First-principles data

L21 Pd$_2$MnSb by r2SCAN → volume of the unit cell 267.0 Å³, number of atoms in the cell 16
SnSiGe$_2$ (P$\bar{4}$m2) by GFN1-xTB (tight binding) → volume of the unit cell 101.0 Å³, number of formula units Z 1